## Co3O7Zn in R-3, rhombohedral
r²SCAN+U results
S_vib at 50 K: 7 J/(mol K)
S_vib at 100 K: 30 J/(mol K)
S_vib at 200 K: 94 J/(mol K)
S_vib at 298 K: 158 J/(mol K)
S_vib at 600 K: 315 J/(mol K)
S_vib at 1000 K: 446 J/(mol K)

## Ag2O4Te in C2/m, monoclinic
r²SCAN results
energy above the ground-state hull: 44 meV per atom
cohesive energy: 3.40 eV/atom
DOS at the Fermi level: 0.05 per eV per atom
bare electronic specific heat coefficient γ: 0.91 mJ/(mol K²)
density: 7.16 g/cm³
ΔHf (incl. SOC): -0.624 eV/atom

## Ag2Ba5Pd in C2/c, monoclinic
r²SCAN results
energy above the ground-state hull: 30 meV per atom
cohesive energy: 2.78 eV/atom
DOS at the Fermi level: 0.60 per eV per atom
bare electronic specific heat coefficient γ: 11.36 mJ/(mol K²)
density: 4.90 g/cm³

## Co4Cu3O12Zr in Immm, orthorhombic
r²SCAN+U results
energy above the ground-state hull: 94 meV per atom
DOS at the Fermi level: 0.07 per eV per atom
bare electronic specific heat coefficient γ: 3.6 mJ/(mol K²)
density: 6.62 g/cm³